Calculated properties

Within HSE06, orthorhombic GaZnMn<sub>2</sub>Ge<sub>2</sub> [No. 63] (remark: another spin order may be lower) is found to have a total spin moment of 8.05 μB/formula unit. Within LDA, orthorhombic RuTiSr<sub>4</sub>O<sub>8</sub> [No. 65] (remark: other calculations of this phase find no net moment) is found to have a total spin moment of 2.00 μB/formula unit. tetragonal Ir<sub>3</sub>Pu<sub>5</sub> [No. 140] was studied in r2SCAN, where its total spin moment equals 0.00 μB/formula unit. tetragonal MoCs<sub>2</sub>OCl<sub>5</sub> [No. 107] was studied in r2SCAN (remark: another spin order may be lower), where its total spin moment equals 1.00 μB/formula unit. Within r2SCAN, Ti3SiC [Cmcm] is found to have a total spin moment of 0.00 μB/formula unit. monoclinic MgMnVB<sub>2</sub>O<sub>6</sub> [No. 10] was studied in r2SCAN, where its total spin moment equals 0.00 μB/formula unit. monoclinic Sn<sub>8</sub>SrBa<sub>15</sub>O<sub>32</sub> [No. 8] was studied in r2SCANh, where its total spin moment equals 0.00 μB/formula unit. Gd2CBr2 [P-3m1] was studied in HSE06+D3, where its total spin moment equals 14.0 μB/formula unit. Within r2SCAN+rVV10, monoclinic ZrNa<sub>2</sub>O<sub>3</sub> [No. 12] is found to have a total spin moment of 0.00 μB/formula unit. Within r2SCAN, orthorhombic NiTbGe<sub>3</sub> [No. 65] (remark: 4f moments left out) is found to have a total spin moment of 0.00 μB/formula unit. Within r2SCAN+rVV10, trigonal Au<sub>3</sub>CsS<sub>2</sub> [No. 164] is found to have a total spin moment of 0.00 μB/formula unit. Within HSE06, orthorhombic SnCs<sub>2</sub>O<sub>3</sub> [No. 63] is found to have a total spin moment of 0.00 μB/formula unit.